First-principles data

| formula | symmetry | functional | result |
|---|---|---|---|
| SmTiGe | No. 129 | r2SCAN meta-GGA | electron occupation of the 5d subshell per samarium atom 2.2; occupied Sm 5d band centre relative to E_F -1.59 eV; electron occupation of the 3d subshell per titanium atom 2.8; occupied Ti 3d band centre relative to E_F -1.23 eV; electron occupation of the 4s subshell per germanium atom 1.4; occupied Ge 4s band centre relative to E_F -8.38 eV |
| Mg₂RhSi₃ | No. 194 | r2SCAN meta-GGA | electron occupation of the 4d subshell per rhodium atom 8.7; occupied Rh 4d band centre relative to E_F -3.22 eV; electron occupation of the 3p subshell per silicon atom 3.2; occupied Si 3p band centre relative to E_F -4.50 eV |
| Ti₁₃Nb₃ | No. 38 | r2SCAN meta-GGA | electron occupation of the 3d subshell per titanium atom 2.9; occupied Ti 3d band centre relative to E_F -1.10 eV; electron occupation of the 4d subshell per niobium atom 4.5; occupied Nb 4d band centre relative to E_F -1.59 eV |
| MgNiVO(PO₄)₂ | No. 62 | r²SCAN+U | electron occupation of the 3d subshell per nickel atom 8.2; centroid of the occupied Ni 3d PDOS (E_VBM = 0) -3.13 eV; electron occupation of the 3d subshell per vanadium atom 2.9; centroid of the occupied V 3d PDOS (E_VBM = 0) -3.42 eV; electron occupation of the 3p subshell per phosphorus atom 1.0; centroid of the occupied P 3p PDOS (E_VBM = 0) -6.33 eV |
| AgGa₂VO₆ | No. 15 | r2SCAN meta-GGA | electron occupation of the 4d subshell per silver atom 9.9; centroid of the occupied Ag 4d PDOS (E_VBM = 0) -1.46 eV; electron occupation of the 4s subshell per gallium atom 0.5; centroid of the occupied Ga 4s PDOS (E_VBM = 0) -6.21 eV; electron occupation of the 4p subshell per gallium atom 0.7; centroid of the occupied Ga 4p PDOS (E_VBM = 0) -4.05 eV |
| Rb₂Sc₂NpSe₆ | No. 12 | r²SCAN+rVV10 | electron occupation of the 4p subshell per rubidium atom 6.0; centroid of the occupied Rb 4p PDOS (E_VBM = 0) -10.58 eV; electron occupation of the 3d subshell per scandium atom 1.6; electron occupation of the 6d subshell per neptunium atom 2.3; electron occupation of the 5f subshell per neptunium atom 4.0; centroid of the occupied Np 5f PDOS (E_VBM = 0) -0.47 eV |
| C₁₄H₈ClCrHgNO₃ | No. 4 | r²SCAN+rVV10 | electron occupation of the 3p subshell per chlorine atom 5.6; centroid of the occupied Cl 3p PDOS (E_VBM = 0) -2.40 eV |
| Au₂GeBi₂ | No. 2 | r2SCAN meta-GGA | electron occupation of the 5d subshell per gold atom 9.6; occupied Au 5d band centre relative to E_F -4.86 eV; electron occupation of the 4s subshell per germanium atom 1.7; occupied Ge 4s band centre relative to E_F -8.22 eV; electron occupation of the 4p subshell per germanium atom 2.6; occupied Ge 4p band centre relative to E_F -3.70 eV |
| Ca₂MoF₈ | No. 12 | r²SCAN+U | electron occupation of the 4d subshell per molybdenum atom 3.4; centroid of the occupied Mo 4d PDOS (E_VBM = 0) -3.46 eV; electron occupation of the 2p subshell per fluorine atom 5.7; centroid of the occupied F 2p PDOS (E_VBM = 0) -3.10 eV |
| Ag₃MoBr₂Cl₆ | No. 12 | r²SCAN+U+rVV10 | electron occupation of the 3p subshell per chlorine atom 5.4; occupied Cl 3p band centre relative to E_F -2.84 eV |
| Rb₂KGaAs₂ | No. 72 | r²SCAN+rVV10 | electron occupation of the 4p subshell per rubidium atom 6.0; centroid of the occupied Rb 4p PDOS (E_VBM = 0) -12.11 eV; electron occupation of the 3p subshell per potassium atom 6.0; centroid of the occupied K 3p PDOS (E_VBM = 0) -14.73 eV; electron occupation of the 4s subshell per gallium atom 1.1; centroid of the occupied Ga 4s PDOS (E_VBM = 0) -6.09 eV |
| La₂Pt₅Al₃ | No. 72 | r2SCAN meta-GGA | electron occupation of the 5d subshell per lanthanum atom 2.1; occupied La 5d band centre relative to E_F -2.93 eV; electron occupation of the 4f subshell per lanthanum atom 0.2; occupied La 4f band centre relative to E_F -2.33 eV; electron occupation of the 5d subshell per platinum atom 9.0; occupied Pt 5d band centre relative to E_F -3.72 eV |
| Pb₇Bi₄Se₁₃ | No. 12 | r²SCAN+rVV10 | electron occupation of the 4p subshell per selenium atom 4.6; centroid of the occupied Se 4p PDOS (E_VBM = 0) -2.29 eV |
| Sc2ZrPdO | P4/mmm | r2SCAN meta-GGA | electron occupation of the 2p subshell per oxygen atom 4.9; occupied O 2p band centre relative to E_F -7.26 eV |
| C8H12CdN6S4 | P21/c | r²SCAN+rVV10 | electron occupation of the 1s subshell per hydrogen atom 0.6; centroid of the occupied H 1s PDOS (E_VBM = 0) -6.16 eV; electron occupation of the 3p subshell per sulfur atom 4.4; centroid of the occupied S 3p PDOS (E_VBM = 0) -1.98 eV |
| Ce2USe4 | I-42d | r²SCAN+rVV10 | electron occupation of the 5d subshell per cerium atom 1.8; electron occupation of the 4f subshell per cerium atom 1.3; occupied Ce 4f band centre relative to E_F -0.62 eV; electron occupation of the 6d subshell per uranium atom 2.1; electron occupation of the 5f subshell per uranium atom 3.2; occupied U 5f band centre relative to E_F -0.89 eV |
| SrS₄O₁₃ | No. 15 | r2SCAN meta-GGA | electron occupation of the 3p subshell per sulfur atom 1.3; centroid of the occupied S 3p PDOS (E_VBM = 0) -6.17 eV; electron occupation of the 2p subshell per oxygen atom 4.7; centroid of the occupied O 2p PDOS (E_VBM = 0) -3.01 eV |
| Sc₃Pd₂In₃ | No. 189 | r2SCAN meta-GGA | electron occupation of the 5p subshell per indium atom 2.4; occupied In 5p band centre relative to E_F -2.65 eV |
| (C₄N₄S₄Cl₂)(PF₆) | No. 15 | r²SCAN+rVV10 | electron occupation of the 2p subshell per carbon atom 2.1; centroid of the occupied C 2p PDOS (E_VBM = 0) -6.37 eV; electron occupation of the 3p subshell per phosphorus atom 0.8; centroid of the occupied P 3p PDOS (E_VBM = 0) -8.46 eV; electron occupation of the 2p subshell per nitrogen atom 3.2; centroid of the occupied N 2p PDOS (E_VBM = 0) -4.69 eV |
| MgTeO₃·6H₂O | No. 146 | r²SCAN+rVV10 | electron occupation of the 1s subshell per hydrogen atom 0.4; centroid of the occupied H 1s PDOS (E_VBM = 0) -6.68 eV; electron occupation of the 5s subshell per tellurium atom 1.3; centroid of the occupied Te 5s PDOS (E_VBM = 0) -7.47 eV; electron occupation of the 5p subshell per tellurium atom 2.0; centroid of the occupied Te 5p PDOS (E_VBM = 0) -3.36 eV |
| TlBiSe2 | R-3m | r²SCAN+rVV10 | electron occupation of the 6s subshell per thallium atom 1.9; centroid of the occupied Tl 6s PDOS (E_VBM = 0) -4.93 eV; electron occupation of the 6p subshell per thallium atom 1.0; electron occupation of the 6s subshell per bismuth atom 2.0; centroid of the occupied Bi 6s PDOS (E_VBM = 0) -10.61 eV; electron occupation of the 6p subshell per bismuth atom 2.3 |
| LiLa₂AgO₂S₂ | No. 115 | r2SCAN meta-GGA | electron occupation of the 4d subshell per silver atom 9.8; centroid of the occupied Ag 4d PDOS (E_VBM = 0) -3.61 eV; electron occupation of the 5d subshell per lanthanum atom 1.2; centroid of the occupied La 5d PDOS (E_VBM = 0) -3.09 eV; electron occupation of the 4f subshell per lanthanum atom 0.2; centroid of the occupied La 4f PDOS (E_VBM = 0) -2.24 eV |
| Ba₂Mg₅Ag₃ | No. 72 | r2SCAN meta-GGA | electron occupation of the 5p subshell per barium atom 6.0; occupied Ba 5p band centre relative to E_F -14.13 eV; electron occupation of the 4d subshell per silver atom 9.9; occupied Ag 4d band centre relative to E_F -5.14 eV |
| CsAtF₂ | No. 166 | r2SCAN meta-GGA | electron occupation of the 5p subshell per cesium atom 6.0; centroid of the occupied Cs 5p PDOS (E_VBM = 0) -6.91 eV; electron occupation of the 6p subshell per astatine atom 4.4; centroid of the occupied At 6p PDOS (E_VBM = 0) -1.11 eV; electron occupation of the 2p subshell per fluorine atom 5.6; centroid of the occupied F 2p PDOS (E_VBM = 0) -3.63 eV |
| RbSrCrCl₆ | No. 163 | r²SCAN+U+rVV10 | electron occupation of the 4p subshell per rubidium atom 6.0; centroid of the occupied Rb 4p PDOS (E_VBM = 0) -8.40 eV; electron occupation of the 3d subshell per chromium atom 4.4; centroid of the occupied Cr 3d PDOS (E_VBM = 0) -1.75 eV; electron occupation of the 3p subshell per chlorine atom 5.6; centroid of the occupied Cl 3p PDOS (E_VBM = 0) -1.34 eV |
| Sc₅SnBi₄ | No. 87 | r²SCAN+rVV10 | electron occupation of the 3d subshell per scandium atom 1.8; occupied Sc 3d band centre relative to E_F -1.57 eV; electron occupation of the 5s subshell per tin atom 1.5; occupied Sn 5s band centre relative to E_F -7.01 eV; electron occupation of the 5p subshell per tin atom 3.3; occupied Sn 5p band centre relative to E_F -1.38 eV |
| half-Heusler MnIrSb | - | r2SCAN meta-GGA | electron occupation of the 3d subshell per manganese atom 5.5; occupied Mn 3d band centre relative to E_F -2.75 eV; electron occupation of the 5d subshell per iridium atom 8.3; occupied Ir 5d band centre relative to E_F -3.02 eV; electron occupation of the 5s subshell per antimony atom 1.6; occupied Sb 5s band centre relative to E_F -10.24 eV |
| MgCr₂Se₄ | No. 227 | r2SCAN meta-GGA | electron occupation of the 3d subshell per chromium atom 4.7; centroid of the occupied Cr 3d PDOS (E_VBM = 0) -1.95 eV; electron occupation of the 4p subshell per selenium atom 4.8; centroid of the occupied Se 4p PDOS (E_VBM = 0) -2.56 eV |
| Cd4TeSe3 | R3m | r²SCAN+rVV10 | electron occupation of the 4d subshell per cadmium atom 10; centroid of the occupied Cd 4d PDOS (E_VBM = 0) -8.42 eV; electron occupation of the 5s subshell per tellurium atom 1.9; centroid of the occupied Te 5s PDOS (E_VBM = 0) -10.86 eV; electron occupation of the 5p subshell per tellurium atom 5.1; centroid of the occupied Te 5p PDOS (E_VBM = 0) -2.05 eV |
| KMgGaF₆ | No. 74 | r2SCAN meta-GGA | electron occupation of the 2p subshell per fluorine atom 5.7; centroid of the occupied F 2p PDOS (E_VBM = 0) -1.61 eV |
| LaIrIn₂Te | No. 123 | r²SCAN+rVV10 | electron occupation of the 5s subshell per indium atom 1.3; occupied In 5s band centre relative to E_F -5.23 eV; electron occupation of the 5p subshell per indium atom 1.7; electron occupation of the 5s subshell per tellurium atom 1.8; occupied Te 5s band centre relative to E_F -10.92 eV; electron occupation of the 5p subshell per tellurium atom 4.5 |
| YSc2SnB | P4/mmm | r2SCAN meta-GGA | electron occupation of the 4d subshell per yttrium atom 2.1; occupied Y 4d band centre relative to E_F -2.07 eV; electron occupation of the 3d subshell per scandium atom 1.7; occupied Sc 3d band centre relative to E_F -1.49 eV; electron occupation of the 5s subshell per tin atom 1.4; occupied Sn 5s band centre relative to E_F -7.25 eV |